Computed values

| compound | space group | theory | result |
|---|---|---|---|
| In$_5$Ga$_2$P$_3$Bi$_4$ | R3m | DFT-HSE06 | volume of the unit cell (hexagonal axes, 42 atoms) 1301 Å³; volume per atom 30.99 Å³ |
| Ti2V2Si3Pd | Pm | DFT-PBE | unit-cell volume 118.1 Å³; number of formula units Z 1 |
| witherite (BaCO$_3$) | Pnma | DFT-r2SCAN | volume of the unit cell (Z = 4) 305.4 Å³; volume per atom 15.27 Å³ |
| Ca$_3$SiO | Imma | DFT-HSE06 | unit cell volume 416.5 Å³; number of formula units Z 4 |